First-principles data

We ran r2SCAN+rVV10 on Nb2CI2 in P-3m1 and found that its density is 7.03 g/cm³, its formation energy ΔEcp relative to the most competing phases is 115 meV atom⁻¹, its cohesive energy Ec is 5.40 eV/atom and its density of states at the Fermi level is 0.19 per eV per atom.
When ZrP2S6 in P42/m is calculated with vdW-DF3-opt2, the density is 2.72 g/cm³ and the formation energy ΔEcp relative to the most competing phases is -1 meV atom⁻¹.